Simulation summary

With DFT-PBEsol, we obtain for InAl4AsPSb3 [P1] a conventional cell volume of 267.9 Å³, a number of atoms in the cell of 10 and a volume per atom of 26.79 Å³.

With DFT-PBE, we obtain for AuInAg2 [No. 123] a cell volume of 76.01 Å³ and a number of formula units Z of 1.

With MACE-MPA-0 (machine-learned potential), we obtain for Rh2Pd [No. 71] a volume of the unit cell of 87.10 Å³, a number of atoms in the cell of 6 and a volume per atom of 14.52 Å³.

With DFT-PBE, we obtain for zirconium disulfide [No. 225] a unit cell volume (12 atoms) of 245.6 Å³.

With PET-OMAD-S (machine-learned potential), we obtain for BaNaAs [No. 187] a cell volume (Z = 1) of 90.50 Å³ and a volume per atom of 30.17 Å³.

Calculations on Ir2BaP2 [No. 154] with DFT-r2SCAN yield a cell volume V of 293.9 Å³, a number of atoms in the cell of 15 and a volume per atom of 19.59 Å³.

With optB86b-vdW, we obtain for 1T-Nb2CS2 a volume of the conventional unit cell of 79.70 Å³ and a number of formula units Z of 1.

Calculations on hcp copper with DFT (LDA) yield a unit-cell volume of 21.72 Å³ and a number of atoms in the cell of 2.

Calculations on Al5P4As [I-4m2] with PET-OMAD-S (machine-learned potential) yield a conventional cell volume of 418.4 Å³, a number of formula units Z of 2 and a volume per atom of 20.92 Å³.

Calculations on Pb4YSr [No. 119] with DFT-HSE06 yield a unit cell volume of 401.1 Å³ and a number of atoms in the cell of 12.

Calculations on LaCsTe2 [No. 166] with DFT-r2SCAN yield a cell volume (hexagonal axes, Z = 3) of 527.2 Å³.

With DFT-HSE06, we obtain for ordered In0.5Ga0.25Al0.25N [No. 156] a cell volume of 105.0 Å³ and a number of atoms in the cell of 8.

With DFT-r2SCAN, we obtain for Hg3Ca3Sb4 [No. 8] a cell volume of 598.2 Å³ and a number of atoms in the cell of 20.

With BEEF-vdW, we obtain for Sn2Sb2Te5 [No. 8] a unit cell volume (Z = 2) of 647.5 Å³.

With PET-OMat-S (machine-learned potential), we obtain for Cu6S2Se [No. 139] a cell volume of 271.6 Å³ and a number of atoms in the cell of 18.

Calculations on Ta5Nb4Pt [P4/mmm] with DFT-r2SCAN yield a unit cell volume of 177.1 Å³ and a number of atoms in the cell of 10.

Calculations on Hf2AlY3N4 [No. 8] with HSE06+D3(BJ) yield a unit cell volume (20 atoms) of 297.2 Å³ and a volume per atom of 14.86 Å³.

With DFT-r2SCAN, we obtain for MoSnO2 [No. 12] a volume of the conventional unit cell of 117.2 Å³, a number of atoms in the cell of 8 and a volume per atom of 14.65 Å³.

With DFT-r2SCAN, we obtain for MnHf4 [No. 87] a unit cell volume (10 atoms) of 196.8 Å³.

With PET-OMat-S (machine-learned potential), we obtain for BiInNi2 [No. 99] a cell volume of 72.76 Å³, a number of formula units Z of 1 and a volume per atom of 18.19 Å³.

With DFT-r2SCAN, we obtain for HgZn2SbI3 [No. 6] a conventional cell volume of 266.8 Å³ and a number of atoms in the cell of 7.

With DFT-r2SCAN, we obtain for ZnIn2N [No. 63] a conventional cell volume (16 atoms) of 270.6 Å³.

With r2SCAN+D4, we obtain for La3Cu [P4/mmm] a unit cell volume (Z = 1) of 120.0 Å³.

Calculations on Ru2NiAl3 [P-3m1] with PET-OMat-S (machine-learned potential) yield a cell volume of 78.01 Å³ and a number of atoms in the cell of 6.

Calculations on CoIr2Cu3Al3 [Fmm2] with PET-OMat-S (machine-learned potential) yield a unit cell volume of 466.4 Å³ and a number of formula units Z of 4.

Calculations on W [Im-3m] with DFT-PBEsol yield a unit cell volume (2 atoms) of 31.44 Å³.

Calculations on La4SbP2Se [No. 10] with r2SCAN+rVV10 yield a volume of the unit cell (Z = 1) of 235.8 Å³.

Calculations on ordered Mg0.5Zn0.5O [No. 160] with DFT (LDA) yield a unit cell volume (hexagonal axes, 24 atoms) of 275.5 Å³ and a volume per atom of 11.48 Å³.

Calculations on PtRu7W2 [No. 156] with DFT-r2SCAN yield a conventional cell volume of 142.2 Å³ and a number of atoms in the cell of 10.

With DFT-PBE, we obtain for GeSi3 [No. 156] a volume of the conventional unit cell of 169.0 Å³, a number of formula units Z of 2 and a volume per atom of 21.13 Å³.

With DFT-r2SCAN, we obtain for MgSc2S4 [C2/m] a cell volume V of 288.4 Å³ and a number of atoms in the cell of 14.

With DFT-r2SCAN, we obtain for Sn3ZnYb3Li2 [No. 187] a cell volume V of 209.8 Å³ and a number of formula units Z of 1.